Compound	Space group	Case	Theory	Result
KRhS2	P-3m1	-	PBEsol	lowest Γ-point phonon frequency excluding acoustic modes (imaginary reported as negative) 102.7 cm⁻¹
Cd7Sn3	C2/m	-	r2SCAN	lowest Γ-point phonon frequency excluding acoustic modes (imaginary reported as negative) 29.74 cm⁻¹
hexagonal Zr2S	P63/mmc	-	LDA	lowest Γ-point phonon frequency excluding acoustic modes (imaginary reported as negative) 76.67 cm⁻¹
tetragonal ordered Hf1.5Ti0.5Rh	P4mm	(001)-plane biaxial strain: -2.25%	r2SCAN	lowest Γ-point phonon frequency excluding acoustic modes (imaginary reported as negative) 66.78 cm⁻¹
rhombohedral HfSn2S6	R-3	-	MACE-MPA-0+D3(BJ) (machine-learned potential)	lowest Γ-point phonon frequency excluding acoustic modes (imaginary reported as negative) 61.24 cm⁻¹
ilmenite-type zinc metastannate	-	+3.6% [0001] uniaxial strain, lateral dimensions fixed	WC	lowest Γ-point phonon frequency excluding acoustic modes (imaginary reported as negative) 115.3 cm⁻¹
Ca6ZrSe8	Fm-3m	-2.25% biaxial strain in the (001) plane, other dimensions held	HSE06	lowest Γ-point phonon frequency excluding acoustic modes (imaginary reported as negative) 73.80 cm⁻¹
AgIrCu	P4/nmm	-	PBEsol	lowest Γ-point phonon frequency excluding acoustic modes (imaginary reported as negative) 57.61 cm⁻¹; basal-plane ρ_e-ph at 300 K 12.73 micro-ohm cm; phonon-induced electrical resistivity in the c direction at 300 K 43.89 micro-ohm cm; e-ph coupling constant 0.397; average distance an electron travels between collisions at 300 K 5.639 nm